Calculated properties

Q: What does r²SCAN with HSE06 band edges give for a substitutional aluminum impurity at the hafnium site in ordered Hf0.5Ti0.5O2 (P-1, #2)?
A: The transition level ε(2+/3+) measured down from the CBM is 4.89 eV, the transition level ε(+/2+) measured from the VBM is 0.78 eV, the transition level ε(+/2+) measured down from the CBM is 4.13 eV, the transition level ε(-/+) measured from the VBM is 1.23 eV and the transition level ε(-/+) measured down from the CBM is 3.68 eV.

Q: What does r²SCAN+rVV10 give for ordered InAs0.8P0.2 (P21, #4)?
A: The mass density is 5.45 g/cc, the ΔE vs. competing phases is 8 meV/atom and the atomization energy per atom is 3.25 eV per atom.

Task: estimate the r2SCAN result for a neutral vacancy on the potassium sublattice in K(IF5)2(HF2) (I4/mcm, #140) (K-rich growth conditions).
Answer: defect formation energy (no ionic relaxation) 7.55 eV and change in net magnetisation 1 μ_B

Q: What does r2SCAN give for NaGaAs (C2/m)?
A: The hole effective mass at 21° from the c axis is 0.29 m_e, the effective hole mass parallel to b is 0.69 m_e and the effective hole mass 9° away from the [101] direction is 1.7 m_e.

Task: estimate the r2SCAN result for GeO2 (Pna21, #33).
Answer: electron effective mass m* 0.48 m_e

Task: estimate the r²SCAN+U result for SrCr2O4 (P21/m, #11).
Answer: C46 -1.8 GPa

Q: What does BEEF-vdW give for ordered Cs0.5K0.25Rb0.25Mg0.5Cd0.5Sb (Fmm2, #42)?
A: The incompressibility is 17 GPa.

Task: estimate the r2SCAN result for Cs3Sr(BO3)2 (P-3m1, #164).
Answer: principal component of the electric field gradient at the strontium site 3.71 ×10²¹ V/m², electric field gradient asymmetry η at the strontium nucleus 0.00, magnitude of e²qQ/h at the Sr site 27.3 MHz, position of the highest-frequency peak in the strontium NQR spectrum 4.56 MHz, principal component of the electric field gradient at the boron site 2.64 ×10²¹ V/m² and electric field gradient asymmetry η at the boron nucleus 0.00

Task: estimate the r2SCAN result for CsIn(SO4)2 (P-3, #147).
Answer: dNN(S–O) 1.45 Å, dNN(In–O) 2.14 Å and dNN(Cs–O) 3.13 Å

Task: estimate the r2SCAN result for Co–Fe–B metallic glass (55 at.% Co, 35 at.% Fe and 10 at.% B) (remark: a learned potential made the glass).
Answer: harmonic cV at 500 K 0.450 J/g·K and harmonic cV at 600 K 0.456 J/g·K

Q: What does HSE06+BSE give for ordered Ti0.5Zr0.5O2 (C2/m, #12)?
A: The EB of the lowest-lying direct exciton is 0.874 eV, the E_opt (first bright exciton) is 4.078 eV, the absorption edge at α = 10 μm⁻¹ is 3.955 eV, the reflectance (589 nm) is 15.16 % and the refractive index at a wavelength of 589 nm is 2.276.
In experiments on Ti0.5Zr0.5O2 (Pbcn), the refractive index is 2.2 (film, at 500 nm).

Task: estimate the r2SCAN result for Mg2PdPt9 (P4/mmm).
Answer: bare intraband plasma frequency ħω_p 4.73 eV, unscreened plasma energy (minimum over polarisation directions) 4.32 eV, lowest plasmon energy ħω_pl 21.19 eV, plasmonic FOM (−Re ε/Im ε) at 633 nm 0.73, solar-weighted absorptance of an optically thick sample 26 % and daylight transmission at 10 nm thickness 19 %

Q: What does r2SCAN give for a Cd4Ta2O9(101) slab (P21/c, #14)?
A: The E_surf is 1.08 J m⁻².

Q: What does r2SCAN give for Rb2PaF7 (C2/c)?
A: The formation energy from the elements is -3.78 eV per atom.

Task: estimate the r2SCAN result for a Rh6GaAl5(010) slab (Cmmm, #65) (outermost layer Rh2Al2, subsurface Rh2Al2).
Answer: work function 4.93 eV

Q: What does r²SCAN with HSE06 band edges give for a substitutional nitrogen impurity at the selenium site in roterbärite (BiCuPdSe3) (4a site (0.23, 0.63, 0.91), most favorable growth conditions for the defect)?
A: The defect formation energy E^f for a mid-gap Fermi level is 3.37 eV.

Q: What does r²SCAN+rVV10 give for Sr2ZnBiSb (Cmc21, #36)?
A: The shear modulus G is 20.5 GPa, the tensile modulus is 51.6 GPa, the Poisson's ratio ν is 0.26, the mass density is 5.87 g/cc, the K is 32.5 GPa and the Ranganathan–Ostoja-Starzewski anisotropy index is 1.3.

Task: estimate the r2SCAN result for NbMn4Ga (F-43m).
Answer: shear modulus G 75.2 GPa, tensile modulus 185 GPa, Poisson's ratio ν 0.23, mass density 7.86 g/cc, K 116 GPa and Ranganathan–Ostoja-Starzewski anisotropy index 0.11

Task: estimate the r²SCAN+rVV10 result for TaTe4 (P4/ncc, #130).
Answer: C11 85.5 GPa, C12 29.2 GPa, C13 11.6 GPa, C33 110 GPa, C44 15.0 GPa and C66 38.3 GPa

Task: estimate the r²SCAN+rVV10 result for FeAlVO4 (Imma, #74).
Answer: mass density 4.70 g/cc, ΔE vs. competing phases 36 meV/atom and atomization energy per atom 6.13 eV per atom

Task: estimate the r²SCAN+U result for NiPtF6 (R-3, #148) (for T = 300 K).
Answer: lattice thermal conductivity along the a axis within a single 100 nm grain 6.8 W/(m·K), lattice contribution to the thermal conductivity along b within one grain of size 100 nm 6.8 W/(m·K) and lattice thermal conductivity κL of an individual 100 nm crystallite along the c axis 9.2 W/(m·K)

Q: What does r2SCAN give for MgCdS2 (I41/amd)?
A: The electron effective mass m* is 0.32 m_e.

Task: estimate the r²SCAN+rVV10 with HSE06 band edges result for a zinc oxide (10-10) (P63mc)/scandium niobate (010) (P2/c) junction.
Answer: band offset VBM(ZnO) − VBM(ScNbO4) 1.13 eV and band offset CBM(ZnO) − CBM(ScNbO4) -1.49 eV

Task: estimate the r2SCAN result for γ-TiAl (P4/mmm) (+1% uniaxial strain along [001], other dimensions held).
Answer: density of electronic states g(E) within roughly 0.2 eV on either side of the Fermi level 0.795 states/eV per atom, average Fermi velocity 4.090 10⁵ m/s, energy relative to the unstrained structure 1.027 meV/atom and uniaxial stress (+ tensile, − compressive) 1.899 GPa

Task: estimate the r2SCAN result for YAgF4 (I41/amd).
Answer: ab-plane hole mass 8.2 m_e and hole effective mass along the c axis 20 m_e

Q: What does MACE-MPA-0 (machine-learned potential) give for Ti2In (Cmcm, #63)?
A: The incompressibility is 102 GPa.

Q: What does LDA give for BeCu2PbS4 (I-42m, #121)?
A: The density of electronic states g(E) within roughly 0.2 eV on either side of the Fermi level is 0.362 states/eV per atom.

Q: What does r2SCAN give for Ti6PdBi2 (P-62m, #189)?
A: The cell volume per atom is 19.0 Å³/atom.

Task: estimate the r2SCAN result for Co2Sn3 (R-3c) (remark: elastically unstable).
Answer: mass density 8.12 g/cc

Task: estimate the r2SCAN result for PrMo6S8 (R-3, #148).
Answer: Fermi-level density of states 0.40 per eV per atom

Q: What does r²SCAN+rVV10 give for silica (100) (P41212) grown on germanium telluride (110) (Fm-3m)?
A: The closest atomic contact across the interface is 1.83 Å.

Task: estimate the r2SCAN result for Hf5TiC6 (P4/mmm, #123).
Answer: formation energy from the elements -1.04 eV per atom